{"formula": "Hf3Fe", "sg": "Pm-3n", "xc": "r2SCAN+rVV10", "remark": "not the ground state", "formation energy [eV per atom]": 0.19}
{"formula": "MgRhTeO₆", "sg": "P-31c", "xc": "DFT-r2SCAN", "magnetic polarization J [T]": 0.12, "spin polarization ratio at the Fermi level [%]": -100}
{"formula": "Mn₂O₃", "sg": "R-3", "xc": "DFT-HSE06", "calculated band gap Eg [eV]": 2.33, "measured": "Mn2O3 (ζ, perovskite, P-1): band gap 0.45 eV (direct)"}
{"formula": "FeAu₅", "sg": "C2/m", "xc": "DFT-r2SCAN", "main component Vzz of the EFG tensor at Fe [×10²¹ V/m²]": 3.26, "iron electric field gradient (EFG) asymmetry parameter": 0.90}